rock-salt DyBi; r²SCAN+rVV10; K_0: 62 GPa
Sc2MgSb2 (P4/mbm, no. 127); DFT (r2SCAN); K_0: 69 GPa
KLi4AlO4 (P21/c); DFT (r2SCAN); K_0: 68 GPa
CdO (Cmc21, no. 36); DFT (PBEsol); K_0: 102 GPa; vs expt.: CdO (Fm-3m): bulk modulus = 140 GPa
YInTe2 (C2/m, no. 12); r²SCAN+rVV10; K_0: 28 GPa
Al2GeS (I-42d, no. 122); DFT (r2SCAN); K_0: 69 GPa
MgZn2Ga2 (I4/mmm, no. 139); DFT (r2SCAN); K_0: 70 GPa
HgTe (F-43m, no. 216); B3LYP; K_0: 33 GPa; vs expt.: bulk modulus = 43 GPa (zincblende)
Na3B6O10Cl (P212121); DFT (r2SCAN); K_0: 43 GPa
CoBr2 (P-3m1, no. 164); PBE0; K_0: 10 GPa; vs expt.: bulk modulus = 24.9 GPa
Ta2Mn3Si (P63/mmc, no. 194); DFT (r2SCAN); K_0: 202 GPa
LaIr4Zn (P-6m2, no. 187); DFT (r2SCAN); K_0: 212 GPa
Zr4Os7Ge6 (Im-3m); DFT (r2SCAN); K_0: 228 GPa
Rb2PbO3 (Cmc21); DFT (r2SCAN); K_0: 44 GPa
PrZnSbO (P4/nmm, no. 129); DFT (r2SCAN); K_0: 68 GPa
Nd3TaO7 (Cmcm, no. 63); DFT (r2SCAN); K_0: 162 GPa